First-principles data

Within r2SCAN+rVV10, La2CuMnO6 (P-1) is found to have a net moment of 0.00 μB/formula unit.
CaLa$_{2}$Au (No. 99) was studied in DFT-r2SCAN, where its net moment equals 0.00 μB/formula unit.
Within WC, V$_{6}$O$_{7}$F$_{5}$ (No. 5) is found to have a net moment of 11.00 μB/formula unit.
Within DFT-r2SCAN, Ti2ReB2 (P4/mbm) is found to have a net moment of 0.00 μB/formula unit.
Within DFT-r2SCAN, YTiO$_{2}$N (No. 9) is found to have a net moment of 0.00 μB/formula unit.
calcium metaborate (CaB$_{2}$O$_{4}$) (No. 15) was studied in DFT-r2SCAN, where its net moment equals 0.00 μB/formula unit.
Within DFT-r2SCAN, GaCr$_{4}$Se$_{8}$ (No. 216) is found to have a net moment of 11.00 μB/formula unit.
In1 O5 Sb1 Zn1 (#36) was studied in DFT-r2SCAN, where its net moment equals 0.00 μB/formula unit.
Within r2SCAN+rVV10, LaScC$_{2}$ (No. 6) is found to have a net moment of 0.00 μB/formula unit.
MnFe3N (Pm-3m) was studied in DFT (LDA), where its net moment equals 9.88 μB/formula unit.
NiScSe (No. 129) was studied in r2SCAN+rVV10, where its net moment equals 0.00 μB/formula unit.
Rb$_{24}$CaCd$_{7}$I$_{40}$ (No. 119) was studied in HSEsol, where its net moment equals 0.00 μB/formula unit.
Re$_{3}$IrSi$_{4}$ (No. 146) was studied in DFT-r2SCAN, where its net moment equals 0.00 μB/formula unit.
Within r2SCAN+rVV10, Na$_{3}$PSe$_{2}$S$_{2}$ (No. 42) is found to have a net moment of 0.00 μB/formula unit.
Within DFT-r2SCAN, YSb3Se6 (P21/c) is found to have a net moment of 0.00 μB/formula unit.
Within DFT-r2SCAN, digallium tritelluride (Ga$_{2}$Te$_{3}$) (No. 14) is found to have a net moment of 0.00 μB/formula unit.
TaNb$_{2}$Sn (No. 115) was studied in DFT-r2SCAN, where its net moment equals 0.00 μB/formula unit.
La2TeBr2 (P-3m1) was studied in r2SCAN+rVV10, where its net moment equals 0.00 μB/formula unit.
Ag$_{2}$InGaS$_{4}$ (No. 82) was studied in HSE06+D3, where its net moment equals 0.00 μB/formula unit.
Within r2SCAN+U, Ba$_{6}$PuO$_{8}$ (No. 225) is found to have a net moment of 4.00 μB/formula unit.
YBe$_{2}$ (No. 191) was studied in r2SCAN+rVV10, where its net moment equals 0.00 μB/formula unit.
Within DFT-r2SCAN, KRuSe2 (C2/c) is found to have a net moment of 0.00 μB/formula unit.
Sn2FeNbO6 (P4/mmm) was studied in DFT-PBE (remark: another spin order may be lower), where its net moment equals 2.63 μB/formula unit.
Within r2SCAN+rVV10, PtNi (No. 198) (remark: another spin order may be lower) is found to have a net moment of 1.31 μB/formula unit.
Within DFT-r2SCAN, LaYPd$_{6}$ (No. 225) is found to have a net moment of 0.00 μB/formula unit.
Within r2SCAN+U, LaNi3O6 (C2/m) is found to have a net moment of 0.00 μB/formula unit.
Fe$_{2}$Pd (No. 123) was studied in DFT-r2SCAN, where its net moment equals 6.31 μB/formula unit.
TlFeCrF$_{6}$ (No. 119) was studied in r2SCAN+U, where its net moment equals 7.00 μB/formula unit.
BaCoTe2O8 (C2/m) was studied in HISS (remark: other calculations of this phase find no net moment), where its net moment equals 3.0 μB/formula unit.
Within r2SCAN+U+rVV10, Na$_{2}$GaTiCl$_{6}$ (No. 1) is found to have a net moment of 1.0 μB/formula unit.
TlCrS$_{2}$O$_{8}$ (No. 150) was studied in DFT-r2SCAN, where its net moment equals 0.00 μB/formula unit.
Within DFT-PBE, L10 FeNi is found to have a net moment of 3.26 μB/formula unit.